r2SCAN+rVV10 run on I-42d MgSiAs2(001)/Fm-3m CrN(100) stack finished: work of separation = 1.28 J/m², shortest distance across = 1.99 Å, interface dipole = 1.46 eV
r2SCAN+U run on Fe2OBr2 (Fddd, no. 70) finished: nearest neighbours (Fe–O) = 2.06 Å, nearest neighbours (Fe–Br) = 2.60 Å
r2SCAN + SOC run on ordered CdTe0.25Se0.75 (R3m, no. 160) (remark: The undoped crystal's own electrons and holes change the coefficient by 10 μV/K or more up to 10¹⁹ per cm³ at 600 K and up to 10¹⁹ at 900 K, and the second set's often at heavier doping and lower temperature too. Those values, of which some even have their sign reversed, hang on the gap, and on giving electrons and holes the same relaxation time. r2SCAN usually makes a gap too narrow. HSE06 gives these bands a gap of 0.63 eV) finished: undoped Seebeck coefficient (a, 300 K) = -163 μV/K, undoped Seebeck coefficient (a, 600 K) = -100 μV/K, undoped Seebeck coefficient (a, 900 K) = -85 μV/K, undoped Seebeck coefficient (c, 300 K) = -529 μV/K, undoped Seebeck coefficient (c, 600 K) = -325 μV/K, undoped Seebeck coefficient (c, 900 K) = -265 μV/K
DFT (r2SCAN) run on Ba7SrBi16O48 (P-31m) finished: density = 6.86 g/cm³, energy above competing phases = 5 meV/atom, cohesive energy = 4.09 eV/atom
DFT (r2SCAN) run on MgV2Se4 (C2/m) finished: electron effective mass = 2.40 m_e
DFT (r2SCAN) run on ReY2B6 (Pbam, no. 55) finished: plasma frequency = 2.33 eV, rms Fermi velocity = 3.54 ×10⁵ m/s, resistivity times mean free path = 34.6 ×10⁻¹⁶ Ω m², lowest plasma frequency = 1.25 eV, highest plasma frequency = 3.39 eV, resistivity times mean free path along best axis = 16.5 ×10⁻¹⁶ Ω m²
r2SCAN+DMFT at 600 K with a fixed double counting run on Au3PdTi (Cm, no. 8), double counting: fixed, bands: r2scan, kelvin: 600 finished: magnetic ions' share of the states at the poorer edge of the gap by DMFT, taken as 0 if there is no gap or a wide band sets it = 0.00 %
DFT (r2SCAN) run on RhZnCuO4 (Imma, no. 74) finished: mean phonon frequency = 359 cm-1, Debye temperature of the mean phonon frequency = 690 K, widest phonon gap = 8 cm-1, zero point energy = 66.8 meV/atom, isochoric specific heat at 298 K = 0.452 J/(g K)
DFT (PBEsol) run on Lu2NbVCo8 (P-4m2), 1 + 1 superlattice (remark: doubtful) finished: largest spin moment on one atom = 0.825 μB
PET-OMat-S (machine-learned potential) run on Ga2Fe5Cr (I4/mmm, no. 139) finished: formation energy = -0.01 eV/atom
HSE06 + SOC run on TiP2S6 (Fdd2, no. 43), holes finished: Seebeck coefficient at 600 K (doping 1e+18 per cm³) = 729 μV/K, Seebeck coefficient at 600 K (doping 1e+19 per cm³) = 530 μV/K, Seebeck coefficient at 600 K (doping 1e+20 per cm³) = 332 μV/K, Seebeck coefficient at 600 K (doping 1e+21 per cm³) = 134 μV/K
DFT (r2SCAN) run on InAg3Ba2Ge4 (P-4m2, no. 115) finished: calculated band gap = 0.00 eV